DFT results

Task: estimate the GFN1-xTB (tight binding) result for SnSi5 (space group Cmc2_1).
Answer: softest optical mode frequency at q = 0 (negative if unstable) 34.09 cm^-1

Task: estimate the DFT-r2SCAN result for La3Pd3Ge (space group Imm2).
Answer: ε2^inter(3 eV) 10 and ε2^inter(5 eV) 7.0

Task: estimate the DFT-r2SCAN result for Y3Mg2In4 (space group C2/m) (remark: metallic, and in good metals electrons carry most of the heat).
Answer: bulk/shear modulus ratio 1.44, longitudinal elastic wave velocity (vl) 4.49 km/s, shear sound velocity 2.70 km/s, Debye velocity 2.98 km/s, Debye characteristic temperature 303 K and minimum lattice contribution to the thermal conductivity 0.64 W/m·K

Task: estimate the DFT-r2SCAN result for Ni5PtZn2 (space group Cmmm).
Answer: N(EF) 0.63 per eV per atom